Q: What does WC give for Nb?
A: The density of states within about 0.2 eV of the Fermi level is 1.496 states/eV per atom and the mean Fermi velocity is 5.694 10⁵ m/s.

Task: estimate the DD-RSH-CAM with spin-orbit coupling result for Na3AsS4 in I-43m.
Answer: calculated band gap 3.73 eV

Q: What does HSE06@PBE give for ordered In0.5Ga0.5AlO3 in R3 (biaxially strained by -3.6% in the (10-10) plane)?
A: The calculated smallest direct gap is 5.295 eV.

Task: estimate the DFT (PBE) result for ZrTaAsS in P3m1.
Answer: formation energy -1.04 eV per atom